{"compound": "F8Hg2PdTl", "space_group": "P-1", "method": "DFT (r2SCAN)", "computed direct band gap [eV]": 1.31, "computed electronic band gap Eg with SOC included [eV]": 1.21}
{"compound": "MgSe5Si2", "space_group": "C2/m", "method": "r²SCAN+rVV10", "V/N [A^3/atom]": 25.6}
{"compound": "Au3KSSe", "space_group": "P3m1", "method": "r²SCAN+rVV10", "mean Bader effective charge QB of K [e]": 0.86, "mean Bader effective charge QB of Au [e]": -0.01, "mean Bader effective charge QB of Se [e]": -0.33, "mean Bader effective charge QB of S [e]": -0.48}
{"compound": "Al2CaO6Si", "space_group": "Cc", "system": "CB electrons", "method": "HSE06 with spin–orbit coupling", "(PF/τ)_max (300 K) [×10¹⁰ W/(m K² s)]": 2.7, "(PF/τ)_max (600 K) [×10¹⁰ W/(m K² s)]": 7.6, "(PF/τ)_max (900 K) [×10¹⁰ W/(m K² s)]": 14}
{"compound": "N2TaY", "space_group": "R-3m", "method": "DFT (r2SCAN)", "computed electronic band gap Eg with SOC included [eV]": 0.00}
{"compound": "C20H10N2", "space_group": "P-1", "system": "at 1.5 GPa", "method": "HSE06+D3(BJ)", "remark": "doubtful: the cell isn't fully relaxed", "conduction-band effective mass [m_e]": 2.49}
{"compound": "Al3CuRu2W2", "space_group": "P4mm", "method": "DFT (r2SCAN)", "room-temperature resistivity [μΩ-cm]": 57.8}
{"compound": "perovskite-type BNdRh3", "method": "DFT (r2SCAN)", "shear modulus μ [GPa]": 83.5, "modulus of elasticity in tension [GPa]": 218, "transverse contraction ratio": 0.30, "ρ [g/cm3]": 10.2, "modulus of hydrostatic compression [GPa]": 185, "elastic anisotropy (universal index)": 0.23}